DFT results

Compound; Space group; Functional; Result
TiPt2; Immm; r²SCAN; B_0 234 GPa
Cu-Sn compound Cu3Sn4; C2/m; r²SCAN; "shear modulus of elasticity 29 GPa; elastic modulus (E) 78 GPa"
cesium thallium fluoride (Cs3TlF6); I4/mmm; r²SCAN; "average net Bader charge per Cs atom 0.92 e; average net Bader charge per Tl atom 1.90 e; average net Bader charge per F atom -0.78 e"
Pt-Co compound Pt2Co3; R-3m; r²SCAN; softest optical mode frequency at q = 0 (negative if unstable) 54.52 1/cm